KBa2AcO4 (#10) was studied in HSE06, where its calculated E_g^dir equals 3.16 eV, its calculated band gap including spin-orbit coupling equals 3.09 eV and its calculated E_g^dir (with SOC) equals 3.09 eV.
Within r2SCAN, Mg2LiGaS4 (#121) is found to have a volume per atom of 21.5 Å³/atom.
Within r2SCAN+rVV10, Mg3InBi (P-1) is found to have a Bi 6p electron count per atom (filled states) of 4.2 and a DOS-weighted average of E − E_F over occupied Bi 6p states of -3.07 eV.
Within PET-OMAD-S (machine-learned potential), the neutral lanthanum self-interstitial in CaLa2CSn (#123) (relative to the pure elements, supercell of 30 atoms) is found to have a formation enthalpy of 1.91 eV.
Within r2SCAN+U, CuCdPu2O8 (#65) is found to have a magnetic moment per atom of 0.00 μB/atom.
Ti2MoSi6 (#21) was studied in r2SCAN, where its heat of formation equals -0.51 eV per atom.
BaLa3Ti4O12 (P1) was studied in r2SCAN+U shifted to the HSE06 gap, where its calculated absorption onset energy minus bandgap equals 0.27 eV, its photon energy at which the direct absorption coefficient reaches 10 μm⁻¹ equals 1.77 eV, its direct contribution to the absorption coefficient at 589 nm equals 22 per μm and its ideal PCE at 0.5 μm absorber thickness (direct transitions only) equals 24.7 %.
Within HSE06, Ag32Cu15Ga2O4(PO4)15 (#1) is found to have a calculated band gap including spin-orbit coupling of 1.27 eV.
Within r2SCAN with spin-orbit coupling, ΔSCF scaled to measurement, LaGaTeO6 (P-31c) (ion: Bi3+) is found to have an A-band (¹S_0 → ³P_1) absorption energy E_A of trivalent bismuth of 3.982 eV and a photon energy of Bi³⁺ luminescence of 3.89 eV.
Y(CH3ON)2(HCO2)3 (#5) was studied in r2SCAN, where its zz component of the N electric-field-gradient tensor in its principal axis system equals -5.33 ×10²¹ V/m², its η_Q(N) equals 0.25, its magnitude of C_Q(N) equals 2.63 MHz, its highest zero-field quadrupole resonance frequency of the N nuclei equals 2.14 MHz, its zz component of the Y electric-field-gradient tensor in its principal axis system equals 2.48 ×10²¹ V/m² and its η_Q(Y) equals 0.74.
Within r2SCAN, Sc6Cu2Zn (#71) is found to have an Im ε_inter at ħω = 3 eV of 8.9 and an Im ε_inter at ħω = 5 eV of 5.7.
Within r2SCAN+rVV10, NaBaPS4 (#11) is found to have a volume per atom of 26.3 Å³/atom.
Within BEEF-vdW, neutral interstitial hydrogen in Y4InSe3 (#139) (32-atom supercell) is found to have a mean density of states in a window of roughly ±0.4 eV centred on E_F of 0.322 states/eV per atom.
Within r2SCAN, CaBi2SiO6 (#11) is found to have a ρ_calc of 6.91 g/cm3, a formation energy with respect to competing phases of 21 meV atom⁻¹ and a cohesive energy per atom of 5.10 eV per atom.
Valence-band holes in Al7BN8 (#8) was studied in PBEsol on HSE06 bands, where its total density-of-states effective mass at 300 K equals 1.9 mₑ, its band-edge effective density of states at T = 300 K equals 6.5 ×10¹⁹ per cm³, its modeled Seebeck coefficient at a carrier concentration of 1 × 10¹⁸ cm⁻³ and 300 K equals 520 uV/K, its highest model-predicted power factor (PF) at 300 K equals 15 μW/(cm K²), its electronic contribution to the dielectric constant equals 4.20 and its static relative permittivity equals 8.9.
C12H14N4NiO6 (P-1) was studied in r2SCAN+rVV10, where its magnetic moment per atom equals 0.05 μB/atom.
Mg2AlNbO6 (R3) was studied in LDA, where its volume per atom equals 9.9 Å³/atom.
Within r2SCAN+rVV10 with HSE06 band edges, F-43m CdTe(110) on F-43m BeTe(110) is found to have a valence band offset (CdTe relative to BeTe) of -0.17 eV and a conduction band offset (CdTe relative to BeTe) of -1.27 eV.
Within r2SCAN, the (10-14) surface of Zn16PdHf15O48 (R3) (remark: may be polar) is found to have a surface energy per unit area of 1.57 J m-2.
Within r2SCAN+rVV10 with HSE06 band edges, interstitial hydrogen in Ag2BeSnSe4 (#121) (under the most favorable growth conditions for the defect) (remark: further charges may be stable) is found to have a defect formation energy of the +1 charge state for E_F at the valence band edge of 0.92 eV and a defect formation energy of the -1 charge state for E_F at the valence band edge of 2.45 eV.
Within PBEsol, Sr4MgZnAl2In4 (#1) is found to have a longitudinal sound velocity v_l (polycrystalline) of 3.965 km s⁻¹, a transverse elastic wave velocity in the polycrystal of 2.356 km s⁻¹ and a θ_D from elastic constants of 258.9 K.
Within r2SCAN, the (021) surface of HfZr3N (Pmn21) is found to have a surface energy per unit area of 1.94 J m-2.
HfCoPt6 (Fm-3m) was studied in r2SCAN (remark: the magnetic order is undecided), where its largest atom-resolved magnetic moment equals 2.48 μB, its saturation magnetisation μ_0M_s equals 0.00 T, its absolute value of the spin polarization at E_F equals 0.00 % and its magnetic energy difference ΔE = E_other − E_FM (lowest-energy other order) equals -3 meV per magnetic atom.
Within SevenNet-l3i5 (machine-learned potential), CuAl3As2Te2 (#115) (remark: without LO-TO splitting) is found to have a highest-frequency Γ mode without LO–TO splitting of 351 cm⁻¹.
Tl2VF5 (#15) was studied in r2SCAN+U, where its mean atomic spin moment of vanadium including its induced spin density equals 2 μB.
Within r2SCAN with HSE06 band edges, the phosphorus self-interstitial in BeSnP2 (#122) (under the most favorable growth conditions for the defect) is found to have a defect formation energy of the +2 charge state for E_F at the valence band edge of 2.74 eV, a defect formation energy of the +1 charge state for E_F at the valence band edge of 2.23 eV, a defect formation energy of the 0 charge state for E_F at the valence band edge of 3.64 eV and a defect formation energy of the -1 charge state for E_F at the valence band edge of 4.63 eV.
Al3PSb2 (Pmm2) was studied in PBEsol (remark: without LO-TO splitting), where its highest-frequency Γ mode without LO–TO splitting equals 402 cm⁻¹.
BaCaCdSb2 (Cmc21) was studied in r2SCAN+rVV10 and r2SCAN, where its frequency of the most intense Raman mode equals 53 cm⁻¹, its integrated intensity of the strongest Raman line as a percentage of the total equals 21, its Raman scattering efficiency S of the strongest mode equals 2200 ×10⁻⁹ per cm per sr, its Raman scattering efficiency integrated over the whole spectrum equals 11000 ×10⁻⁹ per cm per sr and its average ion-clamped dielectric constant equals 10.56.
Y6IrGe2 (#189) was studied in r2SCAN, where its avg. Bader vol. (Y) equals 18.6 Å3, its avg. Bader vol. (Ir) equals 41.9 Å3 and its avg. Bader vol. (Ge) equals 37.5 Å3.
chalcopyrite CdSiAs2 was studied in r2SCAN, where its fully quasi-harmonic mean linear thermal expansivity at T = 300 K computed with r2SCAN equals 6.0 ×10⁻⁶ K⁻¹, its percentage of the positive CTE contribution offset by negative-Grüneisen modes at 300 K (r2SCAN) equals 13 %, its lowest linear thermal expansion coefficient in any direction at 300 K (r2SCAN) equals 0.7 ×10⁻⁶ K⁻¹, its maximum directional CTE α_max (r2SCAN, 300 K) equals 8.4 ×10⁻⁶ K⁻¹ and its lowest axial thermal expansion coefficient α_min at 300 K from r²SCAN equals 0.7 ×10⁻⁶ K⁻¹.
Within r2SCAN, Nb5Ir7 (#25) is found to have a bulk modulus B_0 of 281 GPa.
melt-quenched amorphous Al0.37Y0.25Si0.24B0.14Ox was studied in r2SCAN with HSE06's shift (remark: a learned potential made the glass), where its calculated Tauc gap energy E_T equals 6.29 eV and its refractive index at 633 nm equals 1.691.